First-principles data

r²SCAN+rVV10 with HSE06 band edges run on monoclinic Al2Se3 (dialuminum triselenide) (Cc, monoclinic), Si-on-Al substitution, 4a position (0, 0.08, 0), optimal growth conditions for forming this defect finished: ΔH_f (E_F = E_VBM + E_g/2) = 0.91 eV